DFT results

r2SCAN+rVV10 gives Sb2Te2S (Pnma) a mean Sb Bader volume of 25.6 Å3, a mean Te Bader volume of 39.5 Å3 and a mean S Bader volume of 28.8 Å3.
r²SCAN gives Sr3CuIn3 intermetallic (C2/m) a mean Sr Bader volume of 22.8 Å3, a mean Cu Bader volume of 24.3 Å3 and a mean In Bader volume of 41.5 Å3.